First-principles data

Sc2NbRh5 (Pbam) / r²SCAN / plasma frequency 3.25 eV / r.m.s. Fermi speed 3.53 ×10⁵ m/s / resistivity–mean free path product (ρλ) 17.7 ×10⁻¹⁶ Ω m² / minimum plasma frequency 2.80 eV / largest principal plasma frequency 3.50 eV / resistivity–mean free path product along the best axis 15.5 ×10⁻¹⁶ Ω m²
BaNiPb2 (Cmcm) / SevenNet-l3i5 (machine-learned potential) / lowest optical phonon frequency at Γ (imaginary shown as negative) 23.45 cm-1
CoSn-type RhPb, (0001) facet, top layer half a layer of Pb, then Rh3Pb / r²SCAN / surface energy 0.94 J m-2
Nb3O5 (#9) / r²SCAN / 4d orbital population per Nb atom (occupied states) 3.1 / band center ε_4d − E_VBM of occupied Nb states -3.99 eV / 2p orbital population per O atom (occupied states) 4.9 / band center ε_2p − E_VBM of occupied O states -5.56 eV